Q: What does r2SCAN give for CdPb$_{3}$S$_{3}$Se (R3m)?
A: The mean electron mass is 0.27 electron masses.

Task: estimate the r²SCAN+rVV10 result for HgInGaTe$_{4}$ (I-4).
Answer: mean electron mass 0.13 electron masses

Task: estimate the r2SCAN result for TlV(SeO4)2 (C2/m).
Answer: mean electron mass 4.20 electron masses

Q: What does r2SCAN give for Y3AlTiS7 (P63)?
A: The mean electron mass is 1.00 electron masses.

Q: What does r²SCAN+rVV10 give for ordered CsGdTe$_{0.5}$S$_{1.5}$ (P3m1)?
A: The mean electron mass is 0.59 electron masses.

Q: What does r2SCAN give for Cs$_{2}$MnFe(CN)$_{6}$ (Fm-3m)?
A: The mean electron mass is 5.10 electron masses.

Q: What does r²SCAN+rVV10 give for Cs$_{2}$PdSeS (Imm2)?
A: The mean electron mass is 1.60 electron masses.

Task: estimate the r²SCAN+U result for YCrO4 (I41/a).
Answer: mean electron mass 2.20 electron masses

Q: What does r²SCAN+rVV10 give for K$_{3}$CeHo$_{2}$S$_{6}$ (C2/m)?
A: The mean electron mass is 0.74 electron masses.

Q: What does r²SCAN+rVV10 give for Ba3OSe2 (C2/c)?
A: The mean electron mass is 1.40 electron masses.

Task: estimate the r²SCAN+U result for LiMoO2 (R-3m).
Answer: mean electron mass 2.50 electron masses

Task: estimate the r2SCAN result for AgCuPtF$_{6}$ (P4$_{2}$nm).
Answer: mean electron mass 1.50 electron masses

Q: What does TASK give for Li2MgZrSe2S2 (P2/m)?
A: The mean electron mass is 0.41 electron masses.

Q: What does r²SCAN+rVV10 give for C$_{4}$H$_{9}$NO$_{3}$ (P2$_{1}$2$_{1}$2$_{1}$)?
A: The mean electron mass is 16.00 electron masses.

Q: What does r2SCAN give for Na$_{2}$BeSnF$_{6}$ (P1)?
A: The mean electron mass is 1.00 electron masses.

Task: estimate the r²SCAN+rVV10 result for Rb$_{2}$CaEuBi$_{2}$ (P-4m2).
Answer: mean electron mass 0.30 electron masses

Task: estimate the r2SCAN result for orthorhombic AuLi7N2 (Cmmm).
Answer: mean electron mass 0.14 electron masses

Q: What does non-SCC DFTB+LJ (tight binding) give for C8H4N2 (P21/c) (at 4.5 GPa)?
A: The mean electron mass is 3.66 electron masses.

Task: estimate the r2SCAN result for dugganite-type Pb$_{3}$Zn$_{3}$V$_{2}$TeO$_{14}$.
Answer: mean electron mass 0.68 electron masses

Q: What does LDA give for Na$_{2}$ZnSiSe$_{4}$ (I-4)?
A: The mean electron mass is 0.20 electron masses.

Q: What does r²SCAN+rVV10 give for NaSnP (P3m1)?
A: The mean electron mass is 0.29 electron masses.

Task: estimate the r²SCAN+rVV10 result for RbNpCl$_{6}$ (P-31c).
Answer: mean electron mass 6.40 electron masses

Q: What does PBEsol give for Rb2ZnGeTe4 (I-42m)?
A: The mean electron mass is 0.31 electron masses.

Q: What does r²SCAN+rVV10 give for K$_{6}$MgBr$_{8}$ (Fm-3m)?
A: The mean electron mass is 0.42 electron masses.

Task: estimate the r²SCAN+rVV10 result for Cs2AgRuCl6 (Fm-3m).
Answer: mean electron mass 12.00 electron masses

Q: What does r2SCAN give for Cs$_{2}$CrH$_{5}$ (P4/mmm)?
A: The mean electron mass is 1.10 electron masses.

Q: What does r²SCAN+rVV10 give for FrCeSe$_{2}$ (R-3m)?
A: The mean electron mass is 3.40 electron masses.

Task: estimate the r²SCAN+rVV10 result for C$_{8}$H$_{18}$N$_{8}$O$_{4}$S$_{2}$ (P2$_{1}$/c).
Answer: mean electron mass 5.70 electron masses

Q: What does PBEsol give for ordered Ba$_{0.5}$Sr$_{0.5}$Al$_{2}$O$_{4}$ (P-31m)?
A: The mean electron mass is 0.39 electron masses.

Task: estimate the PBEsol result for CaGa$_{2}$Se$_{2}$Te$_{2}$ (Cccm) ((001)-plane biaxial strain: +3.6%, cell clamped out of plane).
Answer: mean electron mass 0.35 electron masses

Task: estimate the r2SCAN result for YSc$_{4}$AlN$_{6}$ (P2/m) (remark: doubtful).
Answer: mean electron mass 0.27 electron masses

Task: estimate the r2SCAN result for Mg2Mn2S3Te (R3m) (remark: doubtful).
Answer: mean electron mass 3.12 electron masses